First-principles data

AgNiSe2 in R-3m, no. 166
functional: DFT (r2SCAN)
magnetisation: 0.15 T
spin polarisation at Fermi level: 54 %

BiHgTeI in P3m1, no. 156
functional: r2SCAN+rVV10
field gradient Vzz (I): 16.5 ×10²¹ V/m²
field gradient's asymmetry (I): 0.00
quadrupole coupling size (I): 275 MHz
highest NQR line (I): 82.4 MHz